Computed values

Q: What does PET-OMAD-S (machine-learned potential) give for ordered HgSe0.8Te0.2 (space group No. 160) (remark: without LO-TO splitting)?
A: The highest zone-center phonon frequency is 174 cm-1.

Q: What does r2SCAN meta-GGA give for La3YSc4O12 (space group No. 6)?
A: The electron Frohlich coupling is 3.36, the electron polaron binding is 245 meV, the electron polaron mass is 3.5 m_e and the mean longitudinal polar phonon is 70 meV.

Q: What does r2SCAN meta-GGA give for a neutral Zn vacancy defect (Vac(Zn)) in Zn2AlO2N (space group No. 36) (Zn-rich)?
A: The formation energy is 5.1 eV.

Task: estimate the GGA-PBEsol result for a (100)-oriented α-NbPt3 surface (4.6 Å film).
Answer: surface energy 2.1 J/m2

Task: estimate the r2SCAN with HSE06 band edges result for largely disordered LaMg in contact with amorphous Al2O3, interfacial oxygen 4.5 nm⁻² (remark: a learned potential made the glass; doubtful).
Answer: hole barrier 5.424 eV

Q: What does r2SCAN meta-GGA give for Tb2MgPd2 (space group No. 127)?
A: The field gradient Vzz (Mg) is 0.96 ×10²¹ V/m², the field gradient's asymmetry (Mg) is 0.00, the quadrupole coupling size (Mg) is 4.61 MHz, the highest NQR line (Mg) is 1.38 MHz, the field gradient Vzz (Pd) is 7.75 ×10²¹ V/m² and the field gradient's asymmetry (Pd) is 0.52.

Task: estimate the r2SCAN meta-GGA result for LaAgZnAl2 (space group No. 119).
Answer: phonon-limited resistivity at 300 K 15 μΩ cm

Task: estimate the r2SCAN+rVV10 with HSE06 band edges result for a BaAu2P4 (011)/ZrSiO4 (100) stack.
Answer: valence offset (film less substrate) 3.77 eV and conduction offset (film less substrate) -1.95 eV

Task: estimate the r2SCAN meta-GGA result for CrAlSi (space group Cm).
Answer: volume 13 Å³/atom

Q: What does r2SCAN meta-GGA give for magnesium arsenide (space group No. 206)?
A: The shear modulus is 30.8 GPa, the Young's modulus is 77.8 GPa, the Poisson ratio is 0.26, the density is 3.13 g/cm³, the hydrostatic bulk modulus is 54.5 GPa and the universal anisotropy index is 0.28.
In experiments on Mg3As2 (Ia-3), the density is 3.148 g/cm³ (Mn2O3 type).

Q: What does r2SCAN and r2SCAN+rVV10 give for InAsSe3 (space group No. 36)?
A: The refractive indices for light polarised (along a) is 3.878, the refractive indices for light polarised (along b) is 2.993 and the refractive indices for light polarised (along c) is 3.450.

Task: estimate the HSE06 hybrid DFT result for Ag2GaBSe4 (space group P1).
Answer: theoretical band gap 2.1 eV

Task: estimate the r2SCAN+rVV10 result for Bi3InS6 (space group P21/m).
Answer: gap slope with pressure -34.9 meV/GPa, theoretical gap slope with log volume 1.16 eV and hydrostatic bulk modulus 33.2 GPa

Task: estimate the r2SCAN meta-GGA result for V2GaN (space group No. 166).
Answer: width of hyperbolic range 0.00 eV and mean interband ε2 from 800 to 2500 nm 43

Q: What does r2SCAN+rVV10 give for K2PtAs2Se6 (space group No. 147)?
A: The energy above hull is 20 meV/atom, the cohesive energy is 3.37 eV/atom, the density is 5.08 g/cm³ and the formation energy with spin-orbit coupling is -0.617 eV/atom.

Task: estimate the r2SCAN meta-GGA result for BaPd(PO4)2 (space group No. 12).
Answer: mean Bader basin volume (Ba) 24.9 Å³, mean Bader basin volume (Pd) 10.5 Å³, mean Bader basin volume (P) 2.9 Å³ and mean Bader basin volume (O) 14.8 Å³